DFT results

| formula | space group | theory | calculated lowest direct band-gap energy E_dir [eV] |
|---|---|---|---|
| InMoO4F | No. 12 | vdW-DF3-opt2 | 3.751 |